Simulation summary

PBE+U gives the Eu-Rh-Pb compound Eu12Rh6Pb (Im-3, #204) a unit cell volume (38 atoms) of 1165 Å³. r2SCAN+U gives CoMgSi2O6 (C2/c, #15) a unit cell volume (Z = 4) of 437.2 Å³. r2SCAN+rVV10 predicts that Ta12W4InSe7 (P4mm) has a unit cell volume of 437.5 Å³, a number of atoms in the cell of 24 and a volume per atom of 18.23 Å³. DFT (LDA) predicts that Mg2Sc2Cu3Zn (P-4m2) has a unit cell volume (8 atoms) of 120.7 Å³. DFT (r2SCAN) gives Au2PdAg (F-43m) a unit cell volume (16 atoms) of 269.7 Å³. DFT (r2SCAN) predicts that Ag2VNbO6 (silver vanadium niobium oxide) (Fm-3m, #225) has a unit cell volume (40 atoms) of 458.4 Å³. r2SCAN+U predicts that CoMgAs2O7 (P21/c, #14) has a unit cell volume (44 atoms) of 534.2 Å³. r2SCAN+rVV10 gives KPb4Se5 (potassium lead selenide) (C2/m, #12) a unit cell volume (Z = 2) of 580.8 Å³.